Calculated properties

compound, space group, functional, result
rubidium thallium plutonium oxide (Rb3Tl2PuO6), C2/m, hybrid DFT (HSE06), calculated direct gap E_g^dir 2.92 eV
Rb3PaGe2O8, P-3m1, hybrid DFT (HSE06), calculated direct gap E_g^dir 4.53 eV; calculated band-gap energy (incl. SOC) 4.40 eV; calculated smallest same-k valence-to-conduction gap with SOC 4.41 eV
LiSi6N4, Cc, hybrid DFT (HSE06), calculated direct gap E_g^dir 2.42 eV
In2CrGeSe6, C2/c, hybrid DFT (HSE06), calculated direct gap E_g^dir 0.47 eV
Sr8Bi4H2O, I4/mmm, r2SCAN+rVV10, calculated direct gap E_g^dir 1.31 eV; calculated band-gap energy (incl. SOC) 0.79 eV
lithium calcium orthosilicate, I-42m, GW (G₀W₀@r2SCAN), calculated direct gap E_g^dir 9.10 eV; renormalisation factor Z at the valence-band maximum 0.80; Z_CBM 0.86
CsBa2IO6, R-3, hybrid DFT (HSE06), calculated direct gap E_g^dir 4.92 eV; calculated band-gap energy (incl. SOC) 4.51 eV; calculated smallest same-k valence-to-conduction gap with SOC 4.93 eV
AgVO(AsO4), P21/c, hybrid DFT (HSE06), calculated direct gap E_g^dir 2.92 eV
sodium vanadium oxide (NaVO2), C2/m, hybrid DFT (HSE06), calculated direct gap E_g^dir 3.03 eV
Ba3CoNb2O9, P-3m1, hybrid DFT (HSE06), calculated direct gap E_g^dir 3.52 eV
LiFeF3, Cmc21, hybrid DFT (HSE06), calculated direct gap E_g^dir 4.24 eV
AgBe2GaSe4, I-42m, hybrid DFT (HSE06), calculated direct gap E_g^dir 2.67 eV